* Al4CuAs3TeSe in Imm2, no. 44: r2SCAN meta-GGA magnetic moment per atom 0.00 Bohr magnetons per atom
* C4H10Cl4HfSe2 in P21, no. 4: r2SCAN+rVV10 CBM effective mass 34.00 m_e
* FeTe4 in C2/m, no. 12: r2SCAN+rVV10 volume per atom 28.1 Å³ per atom
* Sc3PS2 in Immm, no. 71: r2SCAN meta-GGA single-crystal elastic constant C11 185 GPa, single-crystal elastic constant C12 36.7 GPa, single-crystal elastic constant C13 81.9 GPa, single-crystal elastic constant C22 249 GPa, single-crystal elastic constant C23 38.9 GPa, single-crystal elastic constant C33 176 GPa
* Ir3Mg in Imm2, no. 44: r2SCAN meta-GGA interband contribution to ε2 at 0.5 eV 52, interband contribution to ε2 at 0.75 eV 49, interband contribution to ε2 at 1 eV 44, interband contribution to ε2 at 1.25 eV 43, interband contribution to ε2 at 1.5 eV 46, interband contribution to ε2 at 2 eV 29
* Na2BO2(OH) in Pnma: r2SCAN meta-GGA static relative permittivity 6.2
* KBPO4F in Cc, no. 9, conduction electrons: r2SCAN+SOC thermopower at 900 K for a doping level of 1e+18 cm⁻³ -562 uV/K, thermopower at 900 K for a doping level of 1e+19 cm⁻³ -365 uV/K, thermopower at 900 K for a doping level of 1e+20 cm⁻³ -180 uV/K
* BiNiO4 in I41md: r2SCAN+U magnetic moment per atom 0.17 Bohr magnetons per atom